Simulation summary

Compound; Symmetry; Case; Theory; Remark; Result; experimental value
Zr2Co2Ag; Immm, no. 71; +1.5% biaxial strain parallel to (001); DFT (PBEsol); without LO-TO splitting; highest-frequency Γ mode without LO–TO splitting 275 cm^-1; -
InGaBP3; P3m1, no. 156; -1% biaxial strain parallel to (0001); HSE06 hybrid DFT; -; "calculated minimum direct band gap 0.967 eV; strain energy 2.248 meV per atom; average in-plane normal stress (+ tensile, − compressive) -1.879 GPa"; -
V2Ni5Pt5; C2/m, no. 12; -; r2SCAN meta-GGA; -; "elastic stiffness C11 306 GPa; elastic stiffness C12 180 GPa; elastic stiffness C13 174 GPa; elastic stiffness C22 299 GPa; elastic stiffness C23 185 GPa; elastic stiffness C33 324 GPa"; -
YbO2; C2/m, no. 12; -; r2SCAN meta-GGA; -; "effective mass of electrons along the crystallographic b axis 15 m_0; electron effective mass at 2° from the a axis 30 m_0"; -
Ba2NiZn; R3m, no. 160; -; r²SCAN+rVV10; -; "formation energy relative to the convex hull 43 meV per atom; E_coh per atom 2.85 eV atom⁻¹; ρ_calc 4.78 g/cm3"; -
Lu15ScO24; C2, no. 5; -; r2SCAN meta-GGA; -; "Fröhlich coupling constant α for electrons 1.69; electron polaron binding energy 122 meV; electron polaron effective mass 0.63 m_0; Fröhlich electron-phonon coupling parameter for holes 4.30; Eb (hole polaron) 323 meV; effective mass of the hole polaron 9.7 m_0"; -
SrNbO3(100)/RhSi(110) stack; -; -; r²SCAN+rVV10; -; "interfacial work of separation 2.10 J m-2; shortest film–substrate distance 1.73 Å; contact potential difference Φ(SrNbO3) − Φ(RhSi) -2.79 eV"; -
SrNi4GeP2; P4/mmm, no. 123; -; r2SCAN meta-GGA; -; "principal EFG component Vzz at the P site -1.46 ×10²¹ V/m²; η of the EFG at P 0.00"; -
tetragonal WO3; P4/ncc, no. 130; under uniaxial strain of +1.5% in the [001] direction, other dimensions fixed; DFT (PBEsol); doubtful; me* 0.26 m_0; unstrained WO3 (P21/c): electron mass 0.9 m_e (298 K, approximate value)
LiSiBO4; I-4, no. 82; -; r2SCAN meta-GGA; -; average longitudinal optical (LO) phonon energy 108 meV; -
LuNiPb; P-62m; -; r2SCAN meta-GGA; -; "lightness in the CIE L*a*b* color space 75; CIELAB a* 7; b* -1; chroma C* 7"; -
Hf3TaC; Pm-3m, no. 221; -; DFT (PBEsol); -; wavenumber of the lowest-lying optical phonon at the Brillouin zone centre (negative if imaginary) 104.8 cm^-1; -